Crystal	Space group	System	Method	Remark	Result
BaPdSn2	Cmcm	-	r2SCAN meta-GGA	-	compression modulus 58 GPa
Ti15Sr4Ba12GeO48	Cm	-	r2SCANh	-	theoretical fundamental gap including spin–orbit effects 3.55 eV; mass density 5.88 g/cc; decomposition energy (negative if stable) 14 meV atom⁻¹
ordered GaAs0.25P0.75	P-43m	Ga vacancy, growth conditions giving the lowest defect formation energy	r2SCAN with HSE06 band edges	further charges may be stable	defect formation energy with EF halfway between the VBM and CBM 2.99 eV
tantalum boride Ta3B2	P4/mbm	-	DFT-LDA	-	modulus of elasticity in shear 203 GPa; elastic modulus 494 GPa
Pt-Pd-Al compound Pt8PdAl2	C2/m	(100) surface plane, film 13.3 angstroms in thickness	r2SCAN+SOC	-	E_surf 2.02 J/m2
Zn2Mo3O8	P63mc	N on O's site	the study of a defect (r2SCAN, along one configuration coordinate)	-	full width at half-maximum (FWHM) of the defect-related PL band at 300 K 0.52 eV; defect electron-phonon coupling strength (Huang-Rhys S) 11.0
lanthanum copper manganese selenide La2CuMnSe5	Cmc21	-	r2SCAN meta-GGA	-	mean Bader basin volume V_Bader of La 21.4 Å³; mean Bader basin volume V_Bader of Cu 13.7 Å³; mean Bader basin volume V_Bader of Mn 12.2 Å³; mean Bader basin volume V_Bader of Se 28.9 Å³
ordered Rb0.2K0.8Cl	C2/m	-	r2SCAN+SOC	-	valence-band spin splitting 0.00 meV; α (VB spin splitting) 0.00 eV Å; energy separation of the spin-split conduction bands 0.00 meV; conduction-band spin-splitting constant α 0.00 eV Å